With r2SCAN+rVV10, we obtain for PtSnO in P-1 a volume of the unit cell of 1084 Å³ and a number of formula units Z of 24.